* Ag5 Au1 In2 (space group #139): DFT (PBEsol) calculated E_gap 0.00 eV
* Ag3 Ca3 Sn1 (space group #12): r2SCAN meta-GGA calculated E_gap 0.00 eV